{"compound": "CsF12LaPb4", "space_group": "C2, monoclinic", "method": "DFT-r2SCAN", "unit cell volume [Å³]": 654.5, "number of formula units Z": 2, "volume per atom [Å³]": 18.18}